According to r2SCAN+rVV10, PtSe2 (Pbca) has a hole effective mass along c of 0.34 m_0, a m*h,b of 1.2 m_0 and an a-axis hole effective mass of 1.7 m_0.
At the r2SCAN+rVV10 level, InRbCs2P2 (Ibam) shows an a-axis hole effective mass of 0.93 m_0, a hole effective mass along c of 1.5 m_0 and a m*h,b of 4.1 m_0.